Computed values

BiGaPAs (space group Pmm2, no. 25) | PET-MAD-S 1.6 (machine-learned potential) | unit cell volume 110.5 Å³ | number of atoms in the cell 4
NdAsSe (space group Pnma, no. 62) | DFT (r2SCAN) | unit cell volume (Z = 4) 292.9 Å³
Ir2In3 (space group P-3m1, no. 164) | DFT (r2SCAN) | cell volume 97.15 Å³ | number of atoms in the cell 5
Sb2Se3 (space group P-3m1) | rev-vdW-DF2 | cell volume (Z = 1) 138.9 Å³
SrYAgS2Se (space group Cmcm, no. 63) | PET-OMAD-S (machine-learned potential) | volume of the unit cell 560.1 Å³ | number of formula units Z 4
Sn2Sb2Se5 (space group Cm, no. 8) | DFT (PBEsol) | unit cell volume (18 atoms) 492.4 Å³ | volume per atom 27.36 Å³
PbPd6Bi (space group P4/mmm, no. 123) | DFT (PBEsol) | volume of the unit cell 133.0 Å³ | number of atoms in the cell 8
MgSiSe3 (space group R-3, no. 148) | rMS-RPBEl | volume of the unit cell (hexagonal axes) 649.3 Å³ | number of formula units Z 6
LiCa2AlAs2Se (space group P2/m) | DFT (r2SCAN) | volume of the unit cell (14 atoms) 315.1 Å³ | volume per atom 22.51 Å³
Cs4TlNp3O12 (space group Im-3m, no. 229) | DFT (r2SCAN) | unit cell volume 722.8 Å³ | number of formula units Z 2
titanium monosilicide (space group Cmmm, no. 65) | PET-OMat-S (machine-learned potential) | unit cell volume 58.46 Å³ | number of atoms in the cell 4 | volume per atom 14.61 Å³
Ni3Cu2Ge (space group Cmmm, no. 65) | DFT (r2SCAN) | cell volume V 134.4 Å³ | number of atoms in the cell 12
TaNTe (space group P4/nmm, no. 129) | r2SCAN+D3(BJ) | volume of the conventional unit cell 111.9 Å³ | number of formula units Z 2
YFe4In (space group F-43m, no. 216) | DFT (r2SCAN) | unit cell volume (24 atoms) 381.8 Å³
CdI2-type stannic selenide | PET-OMat-S+D3(BJ) (machine-learned potential) | volume of the unit cell 77.16 Å³ | number of atoms in the cell 3
CsNa2Bi (space group Pmmn, no. 59) | PET-MAD-S 1.6 (machine-learned potential) | volume of the unit cell (Z = 2) 330.3 Å³